Calculations on trigonal Sr$_5$CaZn$_4$Ga$_2$ [P3m1] with PBEsol yield a volume of the conventional unit cell of 327.1 Å³ and a number of atoms in the cell of 12.
Calculations on ZnRh2In [Fm-3m] with HSE06 yield a volume of the conventional unit cell (Z = 4) of 238.3 Å³.
Calculations on HfOsSi [Ima2] with r²SCAN yield a volume of the conventional unit cell of 559.8 Å³ and a number of atoms in the cell of 36.
Calculations on trigonal Zn$_2$STe [P3m1] with HSE06 yield a volume of the conventional unit cell of 194.8 Å³ and a number of formula units Z of 2.
Calculations on orthorhombic LaNi$_2$SbN [Cmcm] with r²SCAN yield a volume of the conventional unit cell of 325.9 Å³ and a number of formula units Z of 4.
Calculations on tetragonal RbGaO$_2$ [I$\bar{4}$2d] with r²SCAN yield a volume of the conventional unit cell (Z = 4) of 259.7 Å³.
With PBEsol, we obtain for tetragonal SnF$_2$ [P4/nmm] a volume of the conventional unit cell (6 atoms) of 87.56 Å³.
With r²SCAN, we obtain for orthorhombic IrMn [Cmmm] (remark: not the ground state) a volume of the conventional unit cell (4 atoms) of 57.52 Å³ and a volume per atom of 14.38 Å³.
Calculations on orthorhombic Ag$_2$HgSnS$_2$Se$_2$ [Fmm2] with TM yield a volume of the conventional unit cell of 831.0 Å³ and a number of formula units Z of 4.
Calculations on cubic NiZnGaAl [F$\bar{4}$3m] with optB88-vdW yield a volume of the conventional unit cell (Z = 4) of 223.8 Å³.
With PBEsol, we obtain for tetragonal Ag$_2$ZnSiS$_4$ [I$\bar{4}$2m] a volume of the conventional unit cell of 322.7 Å³, a number of formula units Z of 2 and a volume per atom of 20.17 Å³.
With r2SCAN+rVV10, we obtain for PbBi6O4(PO4)4 [P-1] a volume of the conventional unit cell (Z = 1) of 419.1 Å³.
Calculations on cubic Al$_8$P$_7$As [F$\bar{4}$3m] with r2SCAN+D4 yield a volume of the conventional unit cell of 1321 Å³, a number of formula units Z of 4 and a volume per atom of 20.64 Å³.
With PET-OMAD-S (machine-learned potential), we obtain for rhombohedral Bi$_4$Sb$_3$As [R3m] a volume of the conventional unit cell (hexagonal axes) of 750.8 Å³ and a number of atoms in the cell of 24.
Calculations on orthorhombic RuCoB [Fmmm] with PBE yield a volume of the conventional unit cell (Z = 8) of 242.7 Å³ and a volume per atom of 10.11 Å³.
Calculations on rhombohedral ScSbSe$_2$Te [R3m] with PBE+D3(BJ) yield a volume of the conventional unit cell (hexagonal axes) of 398.8 Å³ and a number of atoms in the cell of 15.
With r2SCAN+rVV10, we obtain for monoclinic SnHfS$_2$Se$_2$ [P2/m] a volume of the conventional unit cell of 146.4 Å³ and a number of atoms in the cell of 6.
Calculations on FeCoPtNi [Pmmm] with EAM (force field) yield a volume of the conventional unit cell (4 atoms) of 46.91 Å³.
With r²SCAN, we obtain for cubic MgCu [Pm$\bar{3}$m] a volume of the conventional unit cell (Z = 1) of 30.36 Å³.
Calculations on hexagonal HfAg$_5$ [P$\bar{6}$2m] with r2SCAN+SOC yield a volume of the conventional unit cell of 106.4 Å³ and a number of atoms in the cell of 6.
With r²SCAN, we obtain for monoclinic TlPbVO$_5$ [C2/c] a volume of the conventional unit cell of 480.3 Å³, a number of formula units Z of 4 and a volume per atom of 15.01 Å³.
With r2SCAN+U, we obtain for monoclinic NiFe$_5$O$_8$ [C2/m] a volume of the conventional unit cell of 296.2 Å³ and a number of atoms in the cell of 28.
Calculations on orthorhombic In$_2$TeMoO$_8$ [Cmmm] with MACE-MPA-0 (machine-learned potential) yield a volume of the conventional unit cell of 309.1 Å³ and a number of formula units Z of 2.
Calculations on tetragonal Ti$_2$CoZn [P4/mmm] with PET-OMat-S (machine-learned potential) yield a volume of the conventional unit cell (Z = 1) of 57.40 Å³.